hybrid DFT (HSE06) run on β-Mg2P2O7 (C2/m) finished: conventional cell volume = 235.4 Å³, number of formula units Z = 2, volume per atom = 10.70 Å³
DFT (PBEsol) run on NaZnAs (P4/nmm, No. 129) finished: volume of the unit cell (6 atoms) = 119.7 Å³, volume per atom = 19.96 Å³
MACE-MPA-0 (machine-learned potential) run on BaZn₃O₄ (Cmmm, No. 65) finished: conventional cell volume (Z = 2) = 265.8 Å³, volume per atom = 16.61 Å³
DFT (r2SCAN) run on La₂MoO₆ (I4̄2m, No. 121) finished: volume of the conventional unit cell = 298.3 Å³, number of formula units Z = 2
RPBE run on silver(II) oxide (AgO) (P4₂/mmc, No. 131) finished: volume of the conventional unit cell (4 atoms) = 63.35 Å³, volume per atom = 15.84 Å³
DFT (r2SCAN) run on Hg₆S₅Se (P3m1, No. 156) finished: cell volume V = 319.3 Å³, number of atoms in the cell = 12
GFN1-xTB (tight binding) run on In₅N₄P (R3m, No. 160) finished: unit cell volume (hexagonal axes, Z = 3) = 572.7 Å³
DFT (r2SCAN) run on BaCoGaN₂ (I4/mmm, No. 139) finished: volume of the unit cell (Z = 4) = 345.8 Å³
r2SCAN+U run on BiMg₂V₃O₁₂ (C2/c, No. 15) finished: unit cell volume (72 atoms) = 923.8 Å³, volume per atom = 12.83 Å³
DFT (PBEsol) run on TiIr₂Ga (Fm3̄m, No. 225) finished: volume of the conventional unit cell = 227.4 Å³, number of formula units Z = 4
DFT (r2SCAN) run on CaCu₉Cd₂ (P4/mbm, No. 127) finished: volume of the conventional unit cell (Z = 2) = 346.4 Å³, volume per atom = 14.43 Å³
DFT (PBE) run on Cs₂AuBr₄ (I4/mmm, No. 139) finished: unit cell volume (Z = 2) = 548.0 Å³
PET-OMAD-S (machine-learned potential) run on Ga₃BNSb₃ (Amm2, No. 38) finished: conventional cell volume (16 atoms) = 332.6 Å³
PET-OMAD-S (machine-learned potential) run on lithium thiogallate (LiGaS₂) (Pmmm, No. 47) finished: unit-cell volume = 85.15 Å³, number of formula units Z = 1
DFT (r2SCAN) run on Mg5HfIn6 (Immm) finished: volume of the unit cell (24 atoms) = 530.9 Å³, volume per atom = 22.12 Å³
DFT (LDA) run on Ca₃PdAl₃Ge₂ (P6̄2m, No. 189) finished: unit-cell volume = 174.1 Å³, number of formula units Z = 1
DFT (r2SCAN) run on Si₄C₃NF (Pnma, No. 62) finished: volume of the unit cell (36 atoms) = 400.0 Å³, volume per atom = 11.11 Å³
r2SCAN+D3(BJ)-ATM+SOC run on HfVSn (I4/mmm) finished: unit cell volume = 227.2 Å³, number of formula units Z = 4, volume per atom = 18.94 Å³
DFT (r2SCAN) run on Cu₂Zn₇Ga₂ (C2/m, No. 12) finished: volume of the conventional unit cell = 314.8 Å³, number of formula units Z = 2
MACE-MPA-0 (machine-learned potential) run on Mg₂Zn₂S₃Te (Amm2, No. 38) finished: cell volume = 385.2 Å³, number of formula units Z = 2, volume per atom = 24.07 Å³
DFT (r2SCAN) run on BaSrTe2 (R-3m) finished: unit-cell volume (hexagonal axes) = 489.9 Å³, number of atoms in the cell = 12, volume per atom = 40.82 Å³
DFT (PBEsol) run on BaAlNiGe2 (F222) finished: cell volume = 395.3 Å³, number of formula units Z = 4, volume per atom = 19.76 Å³
DFT (r2SCAN) run on La2Ni11Al6 (R-3m) finished: volume of the unit cell (hexagonal axes, 57 atoms) = 792.9 Å³
DFT (r2SCAN) run on Ti₂NbPd (P4/mmm, No. 123) finished: unit cell volume = 65.56 Å³, number of atoms in the cell = 4